With r²SCAN, we obtain for Gd3WO6(BO3) (space group P63, #173) (at a temperature of 600 K) a frequency below which heat is carried (50%) of 46 cm-1 and a frequency below which heat is carried (90%) of 193 cm-1. Calculations on SrMn(SeO4)2 (space group R-3) (at 300 K) with r2SCAN+U yield a frequency below which heat is carried (50%) of 52 cm-1 and a frequency below which heat is carried (90%) of 229 cm-1. With r²SCAN, we obtain for Al2MoO6 (space group P42/mnm) (at 600 K) a frequency below which heat is carried (50%) of 111 cm-1 and a frequency below which heat is carried (90%) of 331 cm-1. Calculations on Cu2CdSiS4 (space group I-42m, #121) (at a temperature of 300 K) with r²SCAN yield a frequency below which heat is carried (50%) of 33 cm-1 and a frequency below which heat is carried (90%) of 63 cm-1. With r²SCAN, we obtain for InGaWO6 (space group P-31c) (at 600 K) a frequency below which heat is carried (50%) of 56 cm-1 and a frequency below which heat is carried (90%) of 178 cm-1. Calculations on MgTa2O6 (space group Pbcn, #60) (at a temperature of 600 K) with r²SCAN yield a frequency below which heat is carried (50%) of 60 cm-1 and a frequency below which heat is carried (90%) of 237 cm-1. With r²SCAN, we obtain for AgZnGaS3 (space group Cm) (at 600 K) a frequency below which heat is carried (50%) of 29 cm-1 and a frequency below which heat is carried (90%) of 116 cm-1. With r²SCAN, we obtain for Ca2Mg2CuP3 (space group P63/mmc, #194) (at a temperature of 300 K) a frequency below which heat is carried (50%) of 87 cm-1 and a frequency below which heat is carried (90%) of 184 cm-1.